r2SCAN+rVV10 run on C10H11BrN4 (P-1) finished: energy above hull = 274 meV/atom, cohesive energy = 4.75 eV/atom, density = 1.69 g/cm³
DFT (r2SCAN) run on LaCmV2O8 (I-4m2, tetragonal) finished: energy above hull = 5 meV/atom, cohesive energy = 6.54 eV/atom, density = 5.79 g/cm³, net moment = 7 μB per formula unit, formation energy with spin-orbit coupling = -3.217 eV/atom
DFT (r2SCAN) run on Rb2CuC2O6 (C2/m, monoclinic) finished: energy above hull = 9 meV/atom, cohesive energy = 5.01 eV/atom, density = 3.49 g/cm³
DFT (r2SCAN) run on silver niobate (R3c, rhombohedral) finished: energy above hull = 15 meV/atom, cohesive energy = 5.64 eV/atom, density = 6.73 g/cm³; vs expt.: AgNbO3 (perovskite type): density 6.782 g/cm³ (X-ray cell volume)
r2SCAN+U run on MgNbMoO6 (P42nm) finished: energy above hull = 55 meV/atom, density = 5.08 g/cm³
r2SCAN+U run on CoFe3P4O16 (Pm, monoclinic) finished: energy above hull = 20 meV/atom, density = 3.68 g/cm³
r2SCAN+rVV10 run on BiBa2Br (R-3m, rhombohedral) finished: energy above hull = 50 meV/atom, cohesive energy = 3.82 eV/atom, density = 5.53 g/cm³, formation energy with spin-orbit coupling = -1.695 eV/atom
r2SCAN+rVV10 run on ordered RaTe0.5Se0.5 (R-3m, rhombohedral) finished: energy above hull = 11 meV/atom, cohesive energy = 4.25 eV/atom, density = 6.36 g/cm³, formation energy with spin-orbit coupling = -2.109 eV/atom